When a N substitutional on O in Li₂O₂ (#12) (in equilibrium with the host's decomposition products) is calculated with r2SCAN with HSE06 band edges, the energy of defect formation with the Fermi level at the gap centre is 3.63 eV.
When Sc2NS (P63/mmc) is calculated with r²SCAN, the average Bader volume per Sc atom is 9.7 Å3, the average Bader volume per N atom is 15.4 Å3 and the average Bader volume per S atom is 22.5 Å3.
When amorphous Co56B22Hf12P10 is calculated with r²SCAN (remark: a learned potential made the glass), the mass density (ρ) is 9.245 g cm⁻³ and the formation energy is -0.254 eV/atom.
We ran PET-OMat-S (machine-learned potential) on Al₇CoTa₂Ti₂ (#44) and found that its average volume per atom is 15.5 Å³/atom.
We ran r²SCAN on SeTe₂Zn₃ (#21) ((001) in-plane biaxial strain of +0.75%) and found that its calculated minimum direct energy gap is 0.794 eV.
We ran r²SCAN on TiTa5Nb6 (Immm) and found that its D(EF) with spin-orbit interaction is 1.48 per eV per atom and its cohesive energy per atom with spin-orbit coupling (SOC) is 6.68 eV/atom.
We ran r²SCAN on K₄O₈TlY₃ (#166) and found that its thallium electric field gradient (Vzz) is 10.5 ×10²¹ V/m², its electric field gradient asymmetry η at the thallium nucleus is 0.00, its yttrium electric field gradient (Vzz) is 7.44 ×10²¹ V/m² and its electric field gradient asymmetry η at the yttrium nucleus is 0.31.
When RuAl2Mo2C5 (R3m) is calculated with SevenNet-0 (machine-learned potential) (remark: without LO-TO splitting), the top zone-centre optical mode is 663 1/cm.
We ran mBEEF on a K substitutional on Cs in CsCu₂P₂Rb₃ (#6) (1 of 4 replaced) (remark: doubtful: it includes the strain energy of another functional's geometry) and found that its substitutional energy is -0.11 eV.
We ran r2SCAN+rVV10 on Ga₂Se₃ (#14) and found that its average Bader volume per Ga atom is 14.3 Å3 and its average Bader volume per Se atom is 34.0 Å3.
When Hf₃Zr₁₃ (#38) is calculated with r²SCAN, the distance between the nearest hafnium and zirconium atoms is 3.16 Å and the NN Zr–Zr separation is 3.16 Å.
We ran PBEsol on the (10-13) surface of BaMgBe4 (P6/mmm) and found that its work function Φ is 3.24 eV.
We ran HSE06 on Ba on the Mg site in Ba₃MgNb₂O₉ (#164) and found that its (2+/0) transition level above the valence band is 1.44 eV and its (2+/0) transition level below the conduction band is 2.84 eV.
When infinite-layer CaCuO₂ ((110) in-plane biaxial strain of -0.8%) is calculated with r²SCAN, the calculated band gap Eg is 0.00 eV. In the lab, unstrained CaCuO2 (P4/mmm) shows a band gap of 1.5 eV.
When gamma-O₃U (#141) is calculated with r²SCAN, the mean Bader charge on uranium atoms is 3.05 e and the mean Bader charge on oxygen atoms is -1.02 e.
We ran r2SCAN+U on BaNiO₆Te (#149) (T/K = 300) and found that its phonon thermal conductivity in the a direction inside one 100 nm grain is 7.9 W/mK, its lattice contribution to the thermal conductivity along b within one grain of size 100 nm is 7.9 W/mK and its intragrain lattice thermal conductivity along c for a grain size of 100 nm is 3.3 W/mK.